DFT results

AsNi2O7V (Cc) was studied in r2SCAN+U, where its unit cell volume equals 568.5 Å³ and its number of formula units Z equals 4.
beryllium cadmium sulfide (BeCd5S6) (P3m1) was studied in PBEsol, where its unit cell volume (Z = 1) equals 276.9 Å³.